Calculated properties

crystal & space group & system & method & separation between the VBM and the conduction-band edge close to wave vector (0, 0.43, 0.1) [eV] & separation between the VBM and the conduction-band edge close to wave vector (0, 0.3, 0.24) [eV] \\
\hline
SnSe$_{0.9}$Te$_{0.1}$ & Pnma, orthorhombic & random solid solution & hybrid DFT (HSE06) & 1.29 & 1.31 \\